PET-OMAD-S (machine-learned potential) run on TlAlO₂ (#227) finished: volume of the unit cell (32 atoms) = 513.5 Å³
r2SCAN run on GeSi₂O₂ (#4) finished: cell volume V = 663.6 Å³, number of formula units Z = 8, volume per atom = 16.59 Å³
HSE06+D3(BJ) run on KSbBr₄ (#12) finished: cell volume V = 400.0 Å³, number of formula units Z = 2, volume per atom = 33.33 Å³
HSE06+D3(BJ) run on selenium dioxide (SeO₂) (#135) finished: cell volume V (24 atoms) = 344.9 Å³
HSEsol run on ZnPt₂In (#25) finished: conventional cell volume = 62.56 Å³, number of formula units Z = 1
HISS run on In3Ga2P2Sb3 (C2) finished: unit-cell volume = 559.6 Å³, number of atoms in the cell = 20, volume per atom = 27.98 Å³
PBE run on Cs₃Rb₃O₂Br₂ (#69) finished: cell volume = 1512 Å³, number of formula units Z = 4, volume per atom = 37.79 Å³
MS-PBEl run on LaMgNi₂Ga₂ (#164) finished: cell volume V = 107.7 Å³, number of atoms in the cell = 6